First-principles data

formula & space group & case & method & result \\
\hline
Ba2CuN2 & I4/mmm & - & r2SCAN & shear modulus 26.0 GPa; Young's modulus 68.7 GPa; Poisson's ratio σ 0.32; ρ 5.66 g/cc; K 62.9 GPa; universal elastic anisotropy index 0.71 \\
vanadium tungsten silicide (V$_{2}$WSi$_{6}$) & C222, No. 21 & (0 0 1) face, t$_{film}$ = 12.7 Å & r2SCAN+rVV10 & N(E) within ~0.2 eV of E$_{F}$ 0.484 states/eV per atom; spin polarization near the Fermi level -12.01 %; maximum local spin moment 1.408 μB \\